## monoclinic palladium phosphide (Pd₅P₂) in C2/c
r2SCAN results
ε′(633 nm): -2.8
imaginary part of the dielectric function at 633 nm: 18